compound & system & method & donor ionization energy ΔED from the conduction band edge [eV] & acceptor CTL w.r.t. VBM [eV] & deepest defect level measured from the nearest band edge [eV] \\
\hline
orthorhombic bismuth tantalate & Na at an interstitial site (Naᵢ) & r2SCAN, against HSE06's band edges & 0.84 & 3.63 & 0.84 \\